DFT results

Q: What does r²SCAN + spin-orbit coupling give for YSc2AlS6 (R3)?
A: The valence-band split-off energy is 0.092 eV, the energy separation of the spin-split valence bands is 0.00 meV, the valence-band spin-splitting coefficient α is 0.11 eV Å and the conduction-electron spin splitting is 0.00 meV.

Q: What does r²SCAN + spin-orbit coupling give for B4 magnesium sulfide?
A: The valence-band split-off energy is 0.082 eV, the energy separation of the spin-split valence bands is 0.00 meV and the conduction-electron spin splitting is 0.00 meV.

Q: What does r²SCAN + spin-orbit coupling give for rhombohedral AcLa3O14Zr4 (R-3m, no. 166)?
A: The valence-band split-off energy is 0.071 eV, the energy separation of the spin-split valence bands is 0.00 meV, the valence-band spin-splitting coefficient α is 0.00 eV Å, the conduction-electron spin splitting is 0.00 meV and the conduction-band spin-splitting coefficient α is 0.00 eV Å.

Q: What does r²SCAN + spin-orbit coupling give for GeNiZr half-Heusler?
A: The valence-band split-off energy is 0.025 eV, the energy separation of the spin-split valence bands is 0.00 meV and the conduction-electron spin splitting is 0.00 meV.

Q: What does r²SCAN + spin-orbit coupling give for monoclinic Cd2HgSe3 (Cc, no. 9)?
A: The valence-band split-off energy is 0.31 eV, the energy separation of the spin-split valence bands is 0.00 meV, the valence-band spin-splitting coefficient α is 0.09 eV Å, the conduction-electron spin splitting is 0.00 meV and the conduction-band spin-splitting coefficient α is 0.05 eV Å.

Q: What does r²SCAN + spin-orbit coupling give for Li2ThSb2 (P-3m1)?
A: The valence-band split-off energy is 0.53 eV, the energy separation of the spin-split valence bands is 0.00 meV, the valence-band spin-splitting coefficient α is 0.00 eV Å, the conduction-electron spin splitting is 0.00 meV and the conduction-band spin-splitting coefficient α is 0.00 eV Å.

Q: What does r²SCAN + spin-orbit coupling give for cubic calcium sulfoaluminate?
A: The valence-band split-off energy is 0.014 eV, the energy separation of the spin-split valence bands is 0.00 meV and the conduction-electron spin splitting is 0.00 meV.

Q: What does r²SCAN + spin-orbit coupling give for cubic FK3Se (Pm-3m, no. 221)?
A: The valence-band split-off energy is 0.32 eV, the energy separation of the spin-split valence bands is 0.00 meV, the valence-band spin-splitting coefficient α is 0.00 eV Å, the conduction-electron spin splitting is 0.00 meV and the conduction-band spin-splitting coefficient α is 0.00 eV Å.

Q: What does r²SCAN + spin-orbit coupling give for orthorhombic AsCaMgSbSr (Cmc2_1, no. 36)?
A: The valence-band split-off energy is 0.45 eV, the energy separation of the spin-split valence bands is 25 meV, the valence-band spin-splitting coefficient α is 0.48 eV Å and the conduction-electron spin splitting is 0.00 meV.

Task: estimate the r²SCAN + spin-orbit coupling result for orthorhombic Lu2S2Se (Immm, no. 71).
Answer: valence-band split-off energy 0.24 eV, energy separation of the spin-split valence bands 0.00 meV, valence-band spin-splitting coefficient α 0.00 eV Å, conduction-electron spin splitting 0.00 meV and conduction-band spin-splitting coefficient α 0.00 eV Å

Task: estimate the r²SCAN + spin-orbit coupling result for cubic CsPaS3 (Pm-3m, no. 221).
Answer: valence-band split-off energy 0.045 eV, energy separation of the spin-split valence bands 0.00 meV, valence-band spin-splitting coefficient α 0.00 eV Å, conduction-electron spin splitting 0.00 meV and conduction-band spin-splitting coefficient α 0.00 eV Å